According to HSE06 with spin–orbit coupling, ZnSb2 (P2_1/c, monoclinic) has an undoped electrical conductivity over relaxation time along the best-conducting direction at 600 K of 0.0051 ×10¹⁸ per Ω m s, an undoped electrical conductivity over relaxation time along the best-conducting direction at 900 K of 0.14 ×10¹⁸ per Ω m s, a second-largest eigenvalue of the σ/τ tensor at zero doping and 600 K of 0.0015 ×10¹⁸ per Ω m s, a second-largest eigenvalue of the σ/τ tensor at zero doping and 900 K of 0.036 ×10¹⁸ per Ω m s, an undoped electrical conductivity normalised by relaxation time τ (third principal axis, 600 K) of 0.00052 ×10¹⁸ per Ω m s and an undoped electrical conductivity normalised by relaxation time τ (third principal axis, 900 K) of 0.013 ×10¹⁸ per Ω m s.
At the r2SCAN with spin–orbit coupling level, BaSi2P2 (P42mc) (remark: The undoped crystal's own electrons and holes change the coefficient by 10 μV/K or more up to 10¹⁸ per cm³ at 900 K, and the second set's often at heavier doping and lower temperature too. Those values hang on the gap, and on giving electrons and holes the same relaxation time. r2SCAN usually makes a gap too narrow. HSE06 gives these bands a gap of 1.33 eV) shows an a-axis electrical conductivity per relaxation time σ/τ of the undoped material at 600 K of 0.00057 ×10¹⁸ per Ω m s, an a-axis electrical conductivity per relaxation time σ/τ of the undoped material at 900 K of 0.023 ×10¹⁸ per Ω m s, an undoped electrical conductivity over relaxation time along the c axis at 600 K of 0.00042 ×10¹⁸ per Ω m s and an undoped electrical conductivity over relaxation time along the c axis at 900 K of 0.016 ×10¹⁸ per Ω m s.
According to HSE06 with spin–orbit coupling, CuAuSe4 (P2_1/m, monoclinic) has an undoped electrical conductivity over relaxation time along the best-conducting direction at 600 K of 0.049 ×10¹⁸ per Ω m s, an undoped electrical conductivity over relaxation time along the best-conducting direction at 900 K of 0.47 ×10¹⁸ per Ω m s, a second-largest eigenvalue of the σ/τ tensor at zero doping and 300 K of 6.1e-05 ×10¹⁸ per Ω m s, a second-largest eigenvalue of the σ/τ tensor at zero doping and 600 K of 0.023 ×10¹⁸ per Ω m s and a second-largest eigenvalue of the σ/τ tensor at zero doping and 900 K of 0.21 ×10¹⁸ per Ω m s.
At the r2SCAN with spin–orbit coupling level, NbCl4 (C2/m, monoclinic) (remark: The undoped crystal's own electrons and holes change the coefficient by 10 μV/K or more up to 10¹⁹ per cm³ at 900 K, and the second set's often at heavier doping and lower temperature too. Those values, of which some even have their sign reversed, hang on the gap, and on giving electrons and holes the same relaxation time. r2SCAN usually makes a gap too narrow. HSE06 gives these bands a gap of 2.02 eV; The holes are so heavy that they may hop rather than move in bands, which the calculation assumes) shows an undoped electrical conductivity over relaxation time at 900 K of 0.0048 ×10¹⁸ per Ω m s.
According to r2SCAN with spin–orbit coupling, Sr2Pb (Pnma, orthorhombic) (remark: The undoped crystal's own electrons and holes change the coefficient by 10 μV/K or more up to 10¹⁹ per cm³ at 600 K and up to 10²⁰ at 900 K, and the second set's often at heavier doping and lower temperature too. Those values, of which some even have their sign reversed, hang on the gap, and on giving electrons and holes the same relaxation time. r2SCAN usually makes a gap too narrow. HSE06 gives these bands a gap of 0.12 eV) has an a-axis electrical conductivity per relaxation time σ/τ of the undoped material at 600 K of 0.27 ×10¹⁸ per Ω m s, an a-axis electrical conductivity per relaxation time σ/τ of the undoped material at 900 K of 1.2 ×10¹⁸ per Ω m s, a σbb/τ at zero doping and T = 300 K of 0.0045 ×10¹⁸ per Ω m s, a σbb/τ at zero doping and T = 600 K of 0.27 ×10¹⁸ per Ω m s and a σbb/τ at zero doping and T = 900 K of 1.5 ×10¹⁸ per Ω m s.
According to r2SCAN with spin–orbit coupling, MoO3 (Pc, monoclinic) has an undoped electrical conductivity over relaxation time along the best-conducting direction at 900 K of 0.0013 ×10¹⁸ per Ω m s, a second-largest eigenvalue of the σ/τ tensor at zero doping and 900 K of 0.00075 ×10¹⁸ per Ω m s and an undoped electrical conductivity normalised by relaxation time τ (third principal axis, 900 K) of 1.6e-06 ×10¹⁸ per Ω m s.
According to r2SCAN with spin–orbit coupling, alpha-ZrI2 (remark: The undoped crystal's own electrons and holes change the coefficient by 10 μV/K or more up to 10¹⁸ per cm³ at 300 K, up to 10²⁰ at 600 K and up to 10²⁰ at 900 K, and the second set's often at heavier doping and lower temperature too. Those values, of which some even have their sign reversed, hang on the gap, and on giving electrons and holes the same relaxation time. r2SCAN usually makes a gap too narrow) has an undoped electrical conductivity over relaxation time at room temperature of 0.018 ×10¹⁸ per Ω m s, an undoped electrical conductivity over relaxation time at 600 K of 0.69 ×10¹⁸ per Ω m s and an undoped electrical conductivity over relaxation time at 900 K of 2.7 ×10¹⁸ per Ω m s.
According to r2SCAN with spin–orbit coupling, Sr2ScTaS6 (P2_1/c, monoclinic) (remark: The undoped crystal's own electrons and holes change the coefficient by 10 μV/K or more up to 10¹⁸ per cm³ at 900 K, and the second set's often at heavier doping and lower temperature too. Those values hang on the gap, and on giving electrons and holes the same relaxation time. r2SCAN usually makes a gap too narrow. HSE06 gives these bands a gap of 1.62 eV) has an undoped electrical conductivity over relaxation time along the best-conducting direction at 600 K of 0.00011 ×10¹⁸ per Ω m s, an undoped electrical conductivity over relaxation time along the best-conducting direction at 900 K of 0.010 ×10¹⁸ per Ω m s, a second-largest eigenvalue of the σ/τ tensor at zero doping and 600 K of 8.3e-05 ×10¹⁸ per Ω m s, a second-largest eigenvalue of the σ/τ tensor at zero doping and 900 K of 0.0081 ×10¹⁸ per Ω m s, an undoped electrical conductivity normalised by relaxation time τ (third principal axis, 600 K) of 8e-05 ×10¹⁸ per Ω m s and an undoped electrical conductivity normalised by relaxation time τ (third principal axis, 900 K) of 0.0074 ×10¹⁸ per Ω m s.
At the r2SCAN with spin–orbit coupling level, YP5 (P21/m) (remark: The undoped crystal's own electrons and holes change the coefficient by 10 μV/K or more up to 10¹⁹ per cm³ at 600 K and up to 10²⁰ at 900 K, and the second set's often at heavier doping and lower temperature too. Those values, of which some even have their sign reversed, hang on the gap, and on giving electrons and holes the same relaxation time. r2SCAN usually makes a gap too narrow. HSE06 gives these bands a gap of 0.70 eV) shows an undoped electrical conductivity over relaxation time along the best-conducting direction at room temperature of 0.0032 ×10¹⁸ per Ω m s, an undoped electrical conductivity over relaxation time along the best-conducting direction at 600 K of 0.22 ×10¹⁸ per Ω m s, an undoped electrical conductivity over relaxation time along the best-conducting direction at 900 K of 1.2 ×10¹⁸ per Ω m s, a second-largest eigenvalue of the σ/τ tensor at zero doping and 300 K of 0.0022 ×10¹⁸ per Ω m s, a second-largest eigenvalue of the σ/τ tensor at zero doping and 600 K of 0.14 ×10¹⁸ per Ω m s and a second-largest eigenvalue of the σ/τ tensor at zero doping and 900 K of 0.74 ×10¹⁸ per Ω m s.
At the r2SCAN with spin–orbit coupling level, zinc-blende ZnPo (remark: The undoped crystal's own electrons and holes change the coefficient by 10 μV/K or more up to 10¹⁹ per cm³ at 300 K, up to 10¹⁹ at 600 K and up to 10²⁰ at 900 K, and the second set's often at heavier doping and lower temperature too. Those values, of which some even have their sign reversed, hang on the gap, and on giving electrons and holes the same relaxation time. r2SCAN can close a real gap. HSE06 gives these bands no gap) shows an undoped electrical conductivity over relaxation time at room temperature of 0.54 ×10¹⁸ per Ω m s, an undoped electrical conductivity over relaxation time at 600 K of 1.4 ×10¹⁸ per Ω m s and an undoped electrical conductivity over relaxation time at 900 K of 2.6 ×10¹⁸ per Ω m s.
According to HSE06 with spin–orbit coupling, WSeS (P-6m2) has an undoped electrical conductivity over relaxation time at 600 K of 0.00059 ×10¹⁸ per Ω m s and an undoped electrical conductivity over relaxation time at 900 K of 0.022 ×10¹⁸ per Ω m s.
At the r2SCAN with spin–orbit coupling level, ordered Ba0.5Sr0.5BiO3 (P2_1, monoclinic) (remark: The undoped crystal's own electrons and holes change the coefficient by 10 μV/K or more up to 10¹⁸ per cm³ at 600 K and up to 10¹⁹ at 900 K, and the second set's often at heavier doping and lower temperature too. Those values, of which some even have their sign reversed, hang on the gap, and on giving electrons and holes the same relaxation time. r2SCAN usually makes a gap too narrow. HSE06 gives these bands a gap of 1.00 eV) shows an undoped electrical conductivity over relaxation time along the best-conducting direction at 600 K of 0.033 ×10¹⁸ per Ω m s, an undoped electrical conductivity over relaxation time along the best-conducting direction at 900 K of 0.39 ×10¹⁸ per Ω m s, a second-largest eigenvalue of the σ/τ tensor at zero doping and 600 K of 0.032 ×10¹⁸ per Ω m s, a second-largest eigenvalue of the σ/τ tensor at zero doping and 900 K of 0.38 ×10¹⁸ per Ω m s, an undoped electrical conductivity normalised by relaxation time τ (third principal axis, 600 K) of 0.021 ×10¹⁸ per Ω m s and an undoped electrical conductivity normalised by relaxation time τ (third principal axis, 900 K) of 0.27 ×10¹⁸ per Ω m s.